Computed values

Task: estimate the TPSS result for InAl2BN4 (P3m1).
Answer: cell volume (Z = 1) 85.28 Å³

Task: estimate the DFT-PBEsol result for As1 I2 O4 Pb2 Sb1 (Amm2, #38).
Answer: volume of the conventional unit cell (Z = 2) 416.5 Å³ and volume per atom 20.82 Å³

Task: estimate the DFT-r2SCAN result for SrNi12B6 (R-3m).
Answer: unit cell volume (hexagonal axes) 578.0 Å³, number of atoms in the cell 57 and volume per atom 10.14 Å³

Task: estimate the rMS-RPBEl result for PtNi2Ga (I-4m2).
Answer: volume of the unit cell 99.88 Å³ and number of formula units Z 2

Q: What does r2SCAN+D4 give for La(OH)3·H2O (P21, #4)?
A: The unit-cell volume is 178.6 Å³ and the number of formula units Z is 2.

Task: estimate the DFT-r2SCAN result for In2 S1 Y2 (R-3m, #166).
Answer: unit cell volume (hexagonal axes, Z = 3) 398.3 Å³

Q: What does DFT-PBEsol give for NaIrS2 (R-3m)?
A: The cell volume (hexagonal axes, Z = 3) is 210.6 Å³.

Task: estimate the DFT-HSE06 result for LuAP (LuAlO3) (P63/mmc, #194).
Answer: unit-cell volume (Z = 2) 113.3 Å³